Calculated properties

DFT (PBEsol) gives orthorhombic AgNi2Cu2 (Fmm2, #42) a unit cell volume of 240.5 Å³ and a number of atoms in the cell of 20.

DFT (PBEsol) predicts that trigonal GaAlSb2 (P3m1, #156) has a conventional cell volume of 347.3 Å³, a number of formula units Z of 3 and a volume per atom of 28.95 Å³.

DFT (PBEsol) predicts that KCo2As2 (I4/mmm) has a unit cell volume of 186.0 Å³ and a number of formula units Z of 2.

DFT (r2SCAN) predicts that orthorhombic CaAg2SiSe4 (I222, #23) has a unit-cell volume of 391.8 Å³ and a number of atoms in the cell of 16.

DFT (PBEsol) gives cubic Mo6IrSi (Pm-3, #200) a unit cell volume of 118.0 Å³, a number of formula units Z of 1 and a volume per atom of 14.75 Å³.

PBE+D3(BJ) gives hexagonal La5Pb3 (P6_3/mcm, #193) a unit cell volume of 552.1 Å³, a number of atoms in the cell of 16 and a volume per atom of 34.51 Å³.

DFT (PBE) gives cubic CrRuCoGa (P-43m, #215) a unit cell volume (Z = 4) of 202.4 Å³.

DFT (r2SCAN) gives trigonal Li4NpZrN4 (P-3m1, #164) a unit cell volume of 108.6 Å³ and a number of atoms in the cell of 10.

DFT (PBEsol) predicts that monoclinic Pb2Zn2Se3Te (C2, #5) has a conventional cell volume of 486.3 Å³, a number of formula units Z of 2 and a volume per atom of 30.39 Å³.

DFT-LDA predicts that rhombohedral Mg2GeSiO6 (R3, #146) has a unit cell volume (hexagonal axes, 30 atoms) of 274.4 Å³ and a volume per atom of 9.148 Å³.

DFT (PBE) gives B2 TiPt (Pm-3m, #221) a volume of the unit cell (2 atoms) of 32.14 Å³ and a volume per atom of 16.07 Å³.

r²SCAN+D4 gives monoclinic titanium pyroarsenate (C2, #5) a unit-cell volume (Z = 2) of 251.0 Å³.

DFT (r2SCAN) predicts that tetragonal Y5Ru2Sn (I4/mcm, #140) has a conventional cell volume (32 atoms) of 811.2 Å³.

hybrid DFT (HSE06) gives monoclinic Fr5Br2I3 (C2/m, #12) a volume of the unit cell of 1172 Å³ and a number of formula units Z of 2.

SevenNet-l3i5 (machine-learned potential) gives w-aluminum nitride a cell volume V of 42.51 Å³, a number of formula units Z of 2 and a volume per atom of 10.63 Å³.

DFT (r2SCAN) gives rhombohedral CuFe3O6 (R-3, #148) a unit cell volume (hexagonal axes) of 588.0 Å³ and a number of atoms in the cell of 60.

hybrid DFT (HSE06) gives orthorhombic Cs4Au2PAs (Amm2, #38) a unit cell volume of 586.6 Å³, a number of atoms in the cell of 16 and a volume per atom of 36.66 Å³.

r²SCAN+U gives trigonal BaNi2F6 (P-31m, #162) a volume of the conventional unit cell of 136.8 Å³ and a number of formula units Z of 1.

DFT (PBEsol) gives tetragonal Ba6Bi3O2 (I4/mmm, #139) a cell volume (Z = 2) of 779.9 Å³ and a volume per atom of 35.45 Å³.

DFT (r2SCAN) gives trigonal Na2FeO2 (P-3m1, #164) (remark: not the ground state) a cell volume of 71.07 Å³, a number of atoms in the cell of 5 and a volume per atom of 14.21 Å³.

RPBE gives cubic CoRu (Pm-3m, #221) a unit cell volume (Z = 1) of 25.65 Å³ and a volume per atom of 12.83 Å³.

hybrid DFT (HSE06) gives BaPb2Te3 (P-3m1) a cell volume (6 atoms) of 224.8 Å³.

DFT-LDA gives tetragonal Ir8PdPt (P4/m, #83) a cell volume of 139.4 Å³ and a number of atoms in the cell of 10.

DFT (r2SCAN) predicts that Ag18MnN6Se5O18 (P1) has a unit cell volume (Z = 1) of 706.1 Å³.

DFT (PBEsol) predicts that triclinic In2Ga4NP4As (P1, #1) has a volume of the conventional unit cell (Z = 1) of 243.8 Å³ and a volume per atom of 20.32 Å³.

r²SCAN+rVV10 predicts that cubic VMn (Pm-3m, #221) has a unit cell volume (2 atoms) of 25.82 Å³.

DFT (PBEsol) predicts that TeSe (P212121) has a unit cell volume (16 atoms) of 455.7 Å³.

GAM gives Mg3Au4Zn (P4/mmm) a unit cell volume of 146.2 Å³, a number of formula units Z of 1 and a volume per atom of 18.28 Å³.

DFT-LDA predicts that AlIrF6 (R-3) has a unit-cell volume (hexagonal axes, Z = 3) of 250.9 Å³.

revTPSS gives IrSi2 (Fm-3m) a volume of the conventional unit cell of 182.3 Å³, a number of atoms in the cell of 12 and a volume per atom of 15.19 Å³.

HSE06+D3 gives hexagonal xenon (P6_3/mmc, #194) (remark: doubtful: the cell may not be fully relaxed) a cell volume V of 144.0 Å³ and a number of atoms in the cell of 2.

DFT (PBE) gives monoclinic Pb2GeSiO8 (C2/m, #12) a volume of the conventional unit cell of 281.7 Å³, a number of formula units Z of 2 and a volume per atom of 11.74 Å³.